crystal	symmetry	method	E_coh (SOC) [eV/atom]
Li2PtO6H6	No. 14	r²SCAN	3.87
TaY2NaO6	No. 146	r²SCAN	6.73
Ni3Ta2S8	No. 55	r²SCAN	4.88
KNaWO2F4	P4/nmm	r²SCAN	4.78
Ir2NiF9	No. 150	r²SCAN	3.85